Simulation summary

Sr4ZnSn (P-1)
functional: r²SCAN
smallest zinc–zinc separation d_min: 2.57 Å
shortest Sr–Zn bond length: 3.29 Å
shortest Sr–Sn bond length: 3.39 Å

YZn3Ga2 (Immm)
functional: r²SCAN
smallest zinc–zinc separation d_min: 2.41 Å
smallest gallium–gallium separation d_min: 2.45 Å
shortest Zn–Ga bond length: 2.50 Å
shortest Y–Zn bond length: 2.99 Å